a-Si-Zr-O (cation ratio Si:Zr = 76:24)
functional: r²SCAN+rVV10
remark: a learned potential made the glass; the cells have voids
high-frequency dielectric constant: 2.60
ε$_{s}$: 6.60